Q: What does r2SCAN meta-GGA give for In2Cu9Ti (No. 166)?
A: The states at the Fermi level per eV per atom of its element (Ti 3d) is 1.72, the states at the Fermi level per eV per atom of its element (Cu 3d) is 0.12, the states at the Fermi level per eV per atom of its element (In 5s) is 0.066 and the states at the Fermi level per eV per atom of its element (In 5p) is 0.46.

Task: estimate the r2SCAN meta-GGA result for VCr2C (Cmcm).
Answer: states at the Fermi level per eV per atom of its element (V 3d) 0.82, states at the Fermi level per eV per atom of its element (Cr 3d) 0.96 and states at the Fermi level per eV per atom of its element (C 2p) 0.060

Task: estimate the r2SCAN meta-GGA result for Tc2C (No. 194).
Answer: states at the Fermi level per eV per atom of its element (Tc 4d) 0.43 and states at the Fermi level per eV per atom of its element (C 2p) 0.096

Q: What does r2SCAN meta-GGA give for Y2FeCo (Amm2)?
A: The states at the Fermi level per eV per atom of its element (Y 4d) is 0.64, the states at the Fermi level per eV per atom of its element (Fe 3d) is 0.69 and the states at the Fermi level per eV per atom of its element (Co 3d) is 0.68.

Q: What does r2SCAN meta-GGA give for Cu2MgSr8 (No. 12)?
A: The states at the Fermi level per eV per atom of its element (Sr 4d) is 0.88 and the states at the Fermi level per eV per atom of its element (Cu 3d) is 0.051.

Task: estimate the r2SCAN meta-GGA result for Ni4Hf3P4 (No. 71).
Answer: states at the Fermi level per eV per atom of its element (Hf 5d) 0.55, states at the Fermi level per eV per atom of its element (Ni 3d) 0.29 and states at the Fermi level per eV per atom of its element (P 3p) 0.096

Task: estimate the r2SCAN meta-GGA result for Sn2Pd3Ca2 (No. 160).
Answer: states at the Fermi level per eV per atom of its element (Ca 3d) 0.34, states at the Fermi level per eV per atom of its element (Pd 4d) 0.35, states at the Fermi level per eV per atom of its element (Sn 5s) 0.048 and states at the Fermi level per eV per atom of its element (Sn 5p) 0.90

Q: What does r2SCAN+U give for Mn8La7CaO24 (No. 6)?
A: The states at the Fermi level per eV per atom of its element (Ca 3d) is 0.004, the states at the Fermi level per eV per atom of its element (La 5d) is 0.007, the states at the Fermi level per eV per atom of its element (La 4f) is 0.003, the states at the Fermi level per eV per atom of its element (Mn 3d) is 0.24 and the states at the Fermi level per eV per atom of its element (O 2p) is 0.066.

Task: estimate the r2SCAN meta-GGA result for Zn3Cu2NiSc3 (No. 189).
Answer: states at the Fermi level per eV per atom of its element (Sc 3d) 1.18, states at the Fermi level per eV per atom of its element (Ni 3d) 0.61, states at the Fermi level per eV per atom of its element (Cu 3d) 0.092 and states at the Fermi level per eV per atom of its element (Zn 3d) 0.013

Task: estimate the r2SCAN meta-GGA result for Ag4Zn8Ge (Pmm2).
Answer: states at the Fermi level per eV per atom of its element (Ag 4d) 0.037, states at the Fermi level per eV per atom of its element (Zn 3d) 0.007, states at the Fermi level per eV per atom of its element (Ge 4s) 0.029 and states at the Fermi level per eV per atom of its element (Ge 4p) 0.66

Task: estimate the r2SCAN meta-GGA result for Sn2FeTi6 (No. 189).
Answer: states at the Fermi level per eV per atom of its element (Ti 3d) 0.71, states at the Fermi level per eV per atom of its element (Fe 3d) 0.54, states at the Fermi level per eV per atom of its element (Sn 5s) 0.006 and states at the Fermi level per eV per atom of its element (Sn 5p) 0.10

Q: What does r2SCAN meta-GGA give for Al8Zn2Ni3 (No. 65)?
A: The states at the Fermi level per eV per atom of its element (Ni 3d) is 0.34, the states at the Fermi level per eV per atom of its element (Zn 3d) is 0.010 and the states at the Fermi level per eV per atom of its element (Al 3p) is 0.25.

Q: What does r2SCAN meta-GGA give for CrW3B2 (No. 42)?
A: The states at the Fermi level per eV per atom of its element (W 5d) is 0.60, the states at the Fermi level per eV per atom of its element (Cr 3d) is 1.53 and the states at the Fermi level per eV per atom of its element (B 2p) is 0.090.

Task: estimate the r2SCAN meta-GGA result for NbTaO4 (No. 13).
Answer: states at the Fermi level per eV per atom of its element (Ta 5d) 0.079, states at the Fermi level per eV per atom of its element (Nb 4d) 0.54 and states at the Fermi level per eV per atom of its element (O 2p) 0.022

Q: What does r2SCAN+rVV10 give for La6Ge2AsSe3 (No. 12)?
A: The states at the Fermi level per eV per atom of its element (La 5d) is 0.31, the states at the Fermi level per eV per atom of its element (La 4f) is 0.042, the states at the Fermi level per eV per atom of its element (Ge 4s) is 0.001, the states at the Fermi level per eV per atom of its element (Ge 4p) is 0.11, the states at the Fermi level per eV per atom of its element (As 4s) is 0.001 and the states at the Fermi level per eV per atom of its element (As 4p) is 0.045.

Q: What does r2SCAN meta-GGA give for Ga5CuBa2 (No. 63)?
A: The states at the Fermi level per eV per atom of its element (Ba 5d) is 0.41, the states at the Fermi level per eV per atom of its element (Cu 3d) is 0.066, the states at the Fermi level per eV per atom of its element (Ga 4s) is 0.028 and the states at the Fermi level per eV per atom of its element (Ga 4p) is 0.38.